compound & symmetry & method & ΘD (elastic) [K] \\
\hline
ordered Mg₀.₅Zn₀.₅Se & P3m1 & GGA-PBEsol & 245.8 \\